According to a learned potential, harmonic, on a structure that the potential relaxed and DFT didn't, BaO4Sb2 in Pccn, orthorhombic has an upper edge divided by lower edge of the lowest-frequency gap in the phonon spectrum computed with a machine-learning force field (1 without a gap) of 1.03, a zero-point vibrational energy (ZPVE) from a machine-learning interatomic potential of 51.5 meV atom⁻¹ and a vibrational entropy at 298 K from a machine-learning potential of 192.5 J/(mol K).
According to PET-OMAD, harmonic (on a structure that the potential relaxed and DFT didn't), BaIn2Te4 in I422, tetragonal (element: Ba) has an upper edge divided by lower edge of the lowest-frequency gap in the phonon spectrum computed with a machine-learning force field (1 without a gap) of 1, a zero-point vibrational energy (ZPVE) from a machine-learning interatomic potential of 17.0 meV atom⁻¹, a vibrational entropy at 298 K from a machine-learning potential of 350.7 J/(mol K), a MLIP harmonic C_V(298 K) of 170.8 J/(mol K), a centroid of the Ba partial VDOS from a machine-learned force field (MLFF) of 69 cm-1 and a one-dimensional root-mean-square displacement of barium at 298 K (MLIP) of 0.138 angstrom.
At the PET-MAD, harmonic (on a structure that the potential relaxed and DFT didn't) level, HgSe4Tl2 in Cmc21, orthorhombic shows an upper edge divided by lower edge of the lowest-frequency gap in the phonon spectrum computed with a machine-learning force field (1 without a gap) of 1.49, a zero-point vibrational energy (ZPVE) from a machine-learning interatomic potential of 19.7 meV atom⁻¹, a vibrational entropy at 298 K from a machine-learning potential of 332.5 J/(mol K) and a MLIP harmonic C_V(298 K) of 170.1 J/(mol K).
At the a learned potential, harmonic, on a structure that the potential relaxed and DFT didn't level, Bi4O13Re2 in P21, monoclinic shows an upper edge divided by lower edge of the lowest-frequency gap in the phonon spectrum computed with a machine-learning force field (1 without a gap) of 1.07, a zero-point vibrational energy (ZPVE) from a machine-learning interatomic potential of 62.2 meV atom⁻¹ and a vibrational entropy at 298 K from a machine-learning potential of 517 J/(mol K).
According to a learned potential, harmonic, on a structure that the potential relaxed and DFT didn't, LaSeBrO4 in C2/m has an upper edge divided by lower edge of the lowest-frequency gap in the phonon spectrum computed with a machine-learning force field (1 without a gap) of 1.1, a zero-point vibrational energy (ZPVE) from a machine-learning interatomic potential of 62.7 meV atom⁻¹ and a vibrational entropy at 298 K from a machine-learning potential of 189.7 J/(mol K).
According to PET-MAD, harmonic (on a structure that the potential relaxed and DFT didn't), C3H3N3Cl4 in C2 has an upper edge divided by lower edge of the lowest-frequency gap in the phonon spectrum computed with a machine-learning force field (1 without a gap) of 1.22, a zero-point vibrational energy (ZPVE) from a machine-learning interatomic potential of 148.9 meV atom⁻¹, a vibrational entropy at 298 K from a machine-learning potential of 260 J/(mol K) and a MLIP harmonic C_V(298 K) of 176 J/(mol K).
According to a learned potential, harmonic, on a structure that the potential relaxed and DFT didn't, sodium zinc orthophosphate (NaZnPO4) in Cmcm, orthorhombic has an upper edge divided by lower edge of the lowest-frequency gap in the phonon spectrum computed with a machine-learning force field (1 without a gap) of 1.02, a zero-point vibrational energy (ZPVE) from a machine-learning interatomic potential of 83.3 meV atom⁻¹ and a vibrational entropy at 298 K from a machine-learning potential of 128.1 J/(mol K).
According to a learned potential, harmonic, on a structure that the potential relaxed and DFT didn't, Nb2WGe2 in P4/mbm (element: Ge) has an upper edge divided by lower edge of the lowest-frequency gap in the phonon spectrum computed with a machine-learning force field (1 without a gap) of 1.08, a zero-point vibrational energy (ZPVE) from a machine-learning interatomic potential of 33.2 meV atom⁻¹, a vibrational entropy at 298 K from a machine-learning potential of 162.5 J/(mol K), a centroid of the Ge partial VDOS from a machine-learned force field (MLFF) of 223 cm-1 and a one-dimensional root-mean-square displacement of germanium at 298 K (MLIP) of 0.063 angstrom.
According to a learned potential, harmonic, on a structure that the potential relaxed and DFT didn't, Be3Co2Ni in Cmcm, orthorhombic (element: Ni) has an upper edge divided by lower edge of the lowest-frequency gap in the phonon spectrum computed with a machine-learning force field (1 without a gap) of 1.68, a zero-point vibrational energy (ZPVE) from a machine-learning interatomic potential of 66.2 meV atom⁻¹, a vibrational entropy at 298 K from a machine-learning potential of 105.0 J/(mol K), a centroid of the Ni partial VDOS from a machine-learned force field (MLFF) of 226 cm-1 and a one-dimensional root-mean-square displacement of nickel at 298 K (MLIP) of 0.060 angstrom.
According to a learned potential, harmonic, on a structure that the potential relaxed and DFT didn't, GdZrIr2H4 in Amm2 (element: H) has an upper edge divided by lower edge of the lowest-frequency gap in the phonon spectrum computed with a machine-learning force field (1 without a gap) of 3.46, a zero-point vibrational energy (ZPVE) from a machine-learning interatomic potential of 124.1 meV atom⁻¹, a vibrational entropy at 298 K from a machine-learning potential of 166.4 J/(mol K), a centroid of the H partial VDOS from a machine-learned force field (MLFF) of 1210 cm-1 and a one-dimensional root-mean-square displacement of hydrogen at 298 K (MLIP) of 0.138 angstrom.
According to a learned potential, harmonic, on a structure that the potential relaxed and DFT didn't, ordered Mg0.75Cd0.25S in Pmn21, orthorhombic has an upper edge divided by lower edge of the lowest-frequency gap in the phonon spectrum computed with a machine-learning force field (1 without a gap) of 1.06, a zero-point vibrational energy (ZPVE) from a machine-learning interatomic potential of 43.6 meV atom⁻¹ and a vibrational entropy at 298 K from a machine-learning potential of 55.0 J/(mol K).
At the a learned potential, harmonic, on a structure that the potential relaxed and DFT didn't level, B2La6N7 in C2/m, monoclinic shows an upper edge divided by lower edge of the lowest-frequency gap in the phonon spectrum computed with a machine-learning force field (1 without a gap) of 1.01, a zero-point vibrational energy (ZPVE) from a machine-learning interatomic potential of 63.2 meV atom⁻¹ and a vibrational entropy at 298 K from a machine-learning potential of 340 J/(mol K).
At the PET-MAD, harmonic (on a structure that the potential relaxed and DFT didn't) level, AgKSe in P4/nmm, tetragonal (element: Ag) shows an upper edge divided by lower edge of the lowest-frequency gap in the phonon spectrum computed with a machine-learning force field (1 without a gap) of 1, a zero-point vibrational energy (ZPVE) from a machine-learning interatomic potential of 18.0 meV atom⁻¹, a vibrational entropy at 298 K from a machine-learning potential of 140.1 J/(mol K), a MLIP harmonic C_V(298 K) of 73.2 J/(mol K), a centroid of the Ag partial VDOS from a machine-learned force field (MLFF) of 62 cm-1 and a one-dimensional root-mean-square displacement of silver at 298 K (MLIP) of 0.165 angstrom.
According to a learned potential, harmonic, on a structure that the potential relaxed and DFT didn't, Be4NaP3 in Cmcm, orthorhombic (element: Na) has an upper edge divided by lower edge of the lowest-frequency gap in the phonon spectrum computed with a machine-learning force field (1 without a gap) of 1.06, a zero-point vibrational energy (ZPVE) from a machine-learning interatomic potential of 65.5 meV atom⁻¹, a vibrational entropy at 298 K from a machine-learning potential of 143.2 J/(mol K), a centroid of the Na partial VDOS from a machine-learned force field (MLFF) of 166 cm-1 and a one-dimensional root-mean-square displacement of sodium at 298 K (MLIP) of 0.128 angstrom.
At the a learned potential, harmonic, on a structure that the potential relaxed and DFT didn't level, dipotassium triselenide (K2Se3) in P21212, orthorhombic shows an upper edge divided by lower edge of the lowest-frequency gap in the phonon spectrum computed with a machine-learning force field (1 without a gap) of 1.43, a zero-point vibrational energy (ZPVE) from a machine-learning interatomic potential of 21.9 meV atom⁻¹ and a vibrational entropy at 298 K from a machine-learning potential of 214.0 J/(mol K).
According to a learned potential, harmonic, on a structure that the potential relaxed and DFT didn't, sodium cyanamide (Na2CN2) in I4/mmm, tetragonal has an upper edge divided by lower edge of the lowest-frequency gap in the phonon spectrum computed with a machine-learning force field (1 without a gap) of 1.99, a zero-point vibrational energy (ZPVE) from a machine-learning interatomic potential of 85.2 meV atom⁻¹ and a vibrational entropy at 298 K from a machine-learning potential of 110.5 J/(mol K).